Calculated properties

[r²SCAN+U+rVV10] Cl5 Fr2 O1 W1 in I4mm: electron mass (in the ab plane) = 12 m_e, electron mass (along c) = 5.2 m_e
[r²SCAN+rVV10] glassy Zr0.5Bi0.37Ti0.13O1.815 (remark: a learned potential made the glass; this method failed its lab check; its conductivities tend to be low): Allen-Feldman thermal conductivity (600 K) = 0.855 W/(m K)
[r²SCAN+rVV10 shifted to the HSE06 gap] CsTlAg2Cl4 in I222: refractive index at long wavelengths = 1.90, electronic permittivity = 3.61, refractive index at 589 nm = 1.95, birefringence at long wavelengths = 0.058, birefringence at 589 nm = 0.059, Abbe number = 23
[PET-MAD-S 1.6 (machine-learned potential)] Sr2Au6In in Fm-3m: lowest optical phonon at the zone centre (negative if imaginary) = 44.73 cm⁻¹
[strained cells' levels (r²SCAN, without spin-orbit coupling)] CuAu-ordered GaAlAs2 in P-4m2: electrons' deformation potential = 4.5 eV
[DFT (r2SCAN)] ScCoIrSi2 in I-4m2: field gradient Vzz (Sc) = -1.36 ×10²¹ V/m², field gradient's asymmetry (Sc) = 0.00, quadrupole coupling size (Sc) = 7.24 MHz, highest NQR line (Sc) = 1.55 MHz, field gradient Vzz (Co) = -2.12 ×10²¹ V/m², field gradient's asymmetry (Co) = 0.00
[rVV10] bismuth telluride (BiTe2) in C2/m: formation energy = -0.12 eV per atom
[hybrid DFT (HSE06)] Be1 C2 Si2 in R3m: calculated band gap = 0.66 eV
[DFT (r2SCAN)] intermetallic Ni2In3 in P-3m1, (0001) facet, top layer In, then Ni: work function = 4.28 eV
[r²SCAN+rVV10 shifted to the HSE06 gap] Cs2BiGaBr6 in I4/m: calculated onset above band gap = 0.10 eV, onset of direct absorption at 10 per μm = 2.08 eV, direct absorption at 589 nm = 11 per μm, efficiency of an ideal solar cell 0.5 μm thick by direct absorption = 29.3 %
[DFT (r2SCAN)] C3 Co1 N3 Sr3 in P6_3/m: calculated band gap = 1.24 eV
[DFT (r2SCAN)] hafnium zirconium aluminum nitride (Hf2Zr4Al3N3) in C2/c: field gradient Vzz (Hf) = 5.96 ×10²¹ V/m², field gradient's asymmetry (Hf) = 0.17, quadrupole coupling size (Hf) = 486 MHz, highest NQR line (Hf) = 104 MHz